First-principles data

When IrPdSi (F-43m) is calculated with PET-OMAD-S (machine-learned potential), the min. optical phonon freq. at Γ (imag. as negative) is 207.4 1/cm, the mean linear thermal expansivity at room temperature is 7.974 ppm/°C, the Grüneisen constant γ at room temperature is 2.076, the constant-pressure heat capacity at room temperature is 68.13 J/(mol K) and the S(298.15 K) is 85.23 J/(mol K).